BaPdRhGe2 [No. 22], at 1 GPa by DFT (r2SCAN) -> density of states within about 0.4 eV of the Fermi level 0.526 states/eV per atom
AgIn4SbSe8 [R3m], at 300 K by r2SCAN+rVV10 -> frequency below which heat is carried (50%) 21 cm-1, frequency below which heat is carried (90%) 80 cm-1
HgCrSbCl6 [No. 149] by hybrid DFT (HSE06) -> calculated band gap 2.1 eV
SrHfN2 [No. 129], T = 300 K by DFT (r2SCAN) -> lattice thermal conductivity (a) 6.9 W/(m K), lattice thermal conductivity (b) 6.9 W/(m K), lattice thermal conductivity (c) 5.6 W/(m K)
CuHg(SeO3)2 [No. 14] by DFT (r2SCAN) -> hole mass (at 2° from c) 6.9 m_e, hole mass (along b) 12 m_e
ZnGa2Te3S [No. 1] by r2SCAN+rVV10 and r2SCAN (remark: signs depend on the cell's orientation) -> piezoelectric stress coefficient (e31) -0.01 C/m², piezoelectric stress coefficient (e32) 0.02 C/m², piezoelectric stress coefficient (e33) -0.06 C/m², piezoelectric stress coefficient (e34) 0.03 C/m², piezoelectric stress coefficient (e35) 0.01 C/m², piezoelectric stress coefficient (e36) -0.06 C/m²
Fe4O5 [No. 63] by DFT (r2SCAN) (remark: the magnetic order is undecided) -> net moment 0.5 μB/atom
BiMnSe3 [P21/m] by r2SCAN+rVV10 -> states at Fermi level with spin-orbit coupling 0.32 per eV per atom